Computed values

Sn3Rh4Ca2 [Cmce] / r²SCAN / Rh 4d PDOS per atom integrated over occupied states: 8.6 / centre of gravity of the occupied Rh 4d states with respect to the Fermi energy: -2.18 eV / Sn 5s PDOS per atom integrated over occupied states: 1.4 / centre of gravity of the occupied Sn 5s states with respect to the Fermi energy: -8.03 eV / Sn 5p PDOS per atom integrated over occupied states: 2.8 / centre of gravity of the occupied Sn 5p states with respect to the Fermi energy: -3.31 eV
Cd3Li [P63/mmc] / r²SCAN / Cd 4d PDOS per atom integrated over occupied states: 10 / centre of gravity of the occupied Cd 4d states with respect to the Fermi energy: -9.32 eV
SnBi6O12 [R-3] / r²SCAN / Sn 5p PDOS per atom integrated over occupied states: 0.9 / centre of gravity of the occupied Sn 5p states with respect to the Fermi energy: -4.23 eV / O 2p PDOS per atom integrated over occupied states: 5.0 / centre of gravity of the occupied O 2p states with respect to the Fermi energy: -2.72 eV
Al2Rb2Sb2O7 [P-3m1] / r²SCAN / Rb 4p PDOS per atom integrated over occupied states: 6.0 / VBM-referenced center of mass of the occupied Rb 4p partial DOS: -8.94 eV / Al 3p PDOS per atom integrated over occupied states: 0.7 / VBM-referenced center of mass of the occupied Al 3p partial DOS: -2.99 eV / Sb 5s PDOS per atom integrated over occupied states: 1.4 / VBM-referenced center of mass of the occupied Sb 5s partial DOS: -5.60 eV